Computed values

SnIn2Sc [P4/mmm, #123] was studied in DFT-r2SCAN, where its average Bader volume per Sc atom equals 13.3 Å^3, its average Bader volume per In atom equals 25.3 Å^3 and its average Bader volume per Sn atom equals 29.0 Å^3. (NH4)2VO(P2O7) [P4bm] was studied in DFT-HSE06, where its theoretical direct band gap equals 4.35 eV. Ag2FrBr3 [Cmcm, #63] was studied in r2SCAN+rVV10, where its Vzz(Fr) equals 13.6 ×10²¹ V/m², its Fr-site field-gradient asymmetry parameter equals 0.60, its Vzz(Ag) equals -4.87 ×10²¹ V/m² and its Ag-site field-gradient asymmetry parameter equals 0.66. Within HSE06 + SOC, holes in SrPdTeO6 [P312] is found to have a maximum PF/τ at 300 K of 7.4 ×10¹⁰ W/(m K² s), a maximum PF/τ at 600 K of 16 ×10¹⁰ W/(m K² s) and a maximum PF/τ at 900 K of 19 ×10¹⁰ W/(m K² s).